Simulation summary

[LAK] LiOsO3 in R-3c: volume of the unit cell (hexagonal axes, 30 atoms) = 302.6 Å³
[r²SCAN+U] U3ScK2O11 in C2/c: unit-cell volume = 998.9 Å³, number of formula units Z = 4
[PBE+U] Na2Co2SO6 in P-1: unit-cell volume (Z = 1) = 121.4 Å³
[r2SCAN meta-GGA] Bi2ZnSrBa in Cmc2_1: unit cell volume (20 atoms) = 716.2 Å³
[DFT (PBEsol)] ordered Cd0.25Zn0.75O in R-3m: conventional cell volume (hexagonal axes) = 251.5 Å³, number of atoms in the cell = 24
[PET-OMat-S (machine-learned potential)] TiNH in F-43m: conventional cell volume (12 atoms) = 101.8 Å³
[DFT (PBEsol)] AuScO2 in P6_3/mmc: cell volume (8 atoms) = 108.7 Å³
[r2SCAN meta-GGA] Zn4KAs3 in P4/mmm: unit cell volume = 173.9 Å³, number of atoms in the cell = 8, volume per atom = 21.73 Å³
[PET-OMAD-S (machine-learned potential)] AgTaHf in P4/nmm: unit cell volume = 110.4 Å³, number of atoms in the cell = 6
[r²SCAN+U] NpRbCsCl6 in P-31c: unit-cell volume = 676.4 Å³, number of formula units Z = 2
[PET-MAD-S 1.6 (machine-learned potential)] V3GeTe5Se in Fmm2: volume of the unit cell = 1684 Å³, number of formula units Z = 8
[r2SCAN meta-GGA] PdNiGa2V12 in Fm-3: conventional cell volume (64 atoms) = 850.5 Å³
[r²SCAN+rVV10] NaLaVO4 in P4/nmm: unit cell volume (14 atoms) = 177.1 Å³, volume per atom = 12.65 Å³
[r2SCAN meta-GGA] SnAlNb6C2 in Fm-3m: volume of the unit cell = 644.7 Å³, number of atoms in the cell = 40
[DFT-LDA] MgHf5 in P4/mmm: cell volume V (6 atoms) = 125.7 Å³
[r2SCAN meta-GGA] Mo3Si4As4Se2S6 in Cm: volume of the unit cell = 802.6 Å³, number of formula units Z = 2, volume per atom = 21.12 Å³